First-principles data

YAlSiO5 (Pbam) was studied in r²SCAN, where its volume of the unit cell (32 atoms) equals 319.7 Å³.